Compound, Symmetry, Case, Theory, Remark, Work function Φ [eV]
NiIrSe₄, "C2/m, No. 12", "2D sheet, 1L", HSE06+D3(BJ), -, 5.59
Ba2SrB18, P4/mmm, "(113) surface, ending in 9 B over Ba2Sr", DFT (r2SCAN), -, 3.89
CoCu2Al4, -, "(100) film, about 12 Å thick (on the ordered crystal's own axes)", SCAN+rVV10, -, 4.25
SrIr2P2, P3221, "(10-11) surface, ending in half a plane of SrIr over P", DFT (r2SCAN), -, 3.66
Cu3Sn(PO4)4, Pm, "(101) surface, ending in 2 O over O", DFT (r2SCAN), -, 7.67
HoErTaB6, P-6m2, (11-20) surface, r²SCAN+rVV10, -, 4.28
Au₄Pt, "I4/m, No. 87", (110) surface, DFT (r2SCAN), -, 5.13
IrGa, P213, (110) surface, DFT (r2SCAN), -, 4.91
L21 GaHfNi₂, -, "(111) surface, nonmagnetic calculation", r²SCAN+rVV10, -, 4.94
AlBiO₄, "Cmmm, No. 65", "(331) surface, outermost layer O, subsurface BiAlO₂", DFT (r2SCAN), -, 6.33
InSb₂Se, -, "2D sheet, bilayer, 0° twist, Sb atop Sb", r²SCAN+D3(BJ), doubtful, 5.31
V₂Ta₂C₃, "C2/m, No. 12", (001) surface, DFT (r2SCAN), -, 3.77
Ni₄CaB, "P6/mmm, No. 191", "(112̄2) surface, nonmagnetic calculation", DFT-PBEsol, -, 3.86
PtRh₂Zr, "P4/mmm, No. 123", "(111) surface, outermost layer PtRh2Zr, subsurface PtRh2Zr", DFT (r2SCAN), -, 4.66
AgRhY₂, "Fm3̄m, No. 225", (111) surface, DFT-PBEsol, -, 3.18
YbPdGa, Pnma, "(101) surface, ending in PdGa over Ga", DFT (r2SCAN), -, 3.98
SnPd₂Mg, "Fm3̄m, No. 225", (111) surface, DFT (r2SCAN), -, 3.62
TaCu2Al, P4/mmm, "(110) surface, 4.0 Å film", optB88-vdW, -, 4.20
Pd₄Hf₃P₃, "Pnma, No. 62", "(001) surface, outermost layer Pd, subsurface Pd₂P", DFT (r2SCAN), -, 4.44
Pt4Au, I4/m, "(100) surface, 9.4 Å film", hybrid DFT (HSE06), -, 5.42
MgAg5, Cmmm, (151) surface, DFT (r2SCAN), -, 4.16
Heusler GaFeCo₂, -, (110) surface, DFT (r2SCAN), -, 4.69
SnNi₂Tm₂, "P4/mbm, No. 127", "(100) surface, outermost layer Tm, subsurface Ni", DFT (r2SCAN), -, 3.15
Cu₂AgSbSe₄, "I4̄2m, No. 121", (102) surface, r²SCAN+rVV10, -, 5.45